Computed values

* ZnBe₂Te₃ (Cc, no. 9): r2SCAN, from the elastic constants longitudinal sound speed of a polycrystal 4.42 km/s, shear sound speed of a polycrystal 2.60 km/s, Debye temperature from the elastic constants 293 K